With r2SCAN with HSE06 band edges, we obtain for a missing Tm atom in half-Heusler TmPtSb (remark: 4f levels left out) a transition level above valence band (0/-1) of 0.01 eV, a transition level below conduction band (0/-1) of 0.60 eV, a transition level above valence band (-1/-2) of 0.06 eV, a transition level below conduction band (-1/-2) of 0.55 eV, a transition level above valence band (-2/-3) of 0.13 eV and a transition level below conduction band (-2/-3) of 0.48 eV.
With HSE06 hybrid DFT, we obtain for a missing Ba atom in BaMg2Bi2 (P-3m1) a transition level above valence band (0/-1) of 0.02 eV, a transition level below conduction band (0/-1) of 1.10 eV, a transition level above valence band (-1/-2) of 0.07 eV and a transition level below conduction band (-1/-2) of 1.05 eV.
Calculations on Ga vacancy in CaGa2As2 (R-3m) with r2SCAN with HSE06 band edges (remark: further charges may be stable) yield a transition level above valence band (0/-1) of 0.01 eV, a transition level below conduction band (0/-1) of 0.39 eV, a transition level above valence band (-1/-2) of 0.02 eV, a transition level below conduction band (-1/-2) of 0.37 eV, a transition level above valence band (-2/-3) of 0.05 eV and a transition level below conduction band (-2/-3) of 0.34 eV.
Calculations on interstitial H in Sr4Nb2O9 (P63/m) with HSE06 hybrid DFT yield a transition level above valence band (+1/-1) of 3.79 eV and a transition level below conduction band (+1/-1) of 1.62 eV.